Calculated properties

trigonal CaMn2PAs (space group #156) / GGA-PBE / total magnetic moment per formula unit: 0.02 μB
rhombohedral HfTiC2 (space group #166) / r²SCAN / total magnetic moment per formula unit: 0.00 μB
tetragonal Ni4Hg2Ga3 (space group #139) / r²SCAN / total magnetic moment per formula unit: 0.00 μB
Sc2CoGaC (space group P4/mmm) / r²SCAN / total magnetic moment per formula unit: 0.00 μB
tetragonal HfTa2N (space group #129) / r²SCAN / total magnetic moment per formula unit: 0.00 μB
KBa2SrCrTiRu2O12 (space group P21/m) / r²SCAN / total magnetic moment per formula unit: 0.00 μB
Li3AgO2 (space group Ibam) / r²SCAN / total magnetic moment per formula unit: 0.00 μB
monoclinic Rb2Cd2O3 (space group #14) / r²SCAN / total magnetic moment per formula unit: 0.00 μB
orthorhombic Mn2Fe2BeB4 (space group #71) / r²SCAN / total magnetic moment per formula unit: 0.00 μB
orthorhombic CuScSnS3 (space group #36) / r²SCAN / total magnetic moment per formula unit: 0.00 μB
YRhS3 (space group Pnma) / r2SCAN+rVV10 / total magnetic moment per formula unit: 0.00 μB
V2NiP (space group I-42m) / GGA-PBE / total magnetic moment per formula unit: 0.00 μB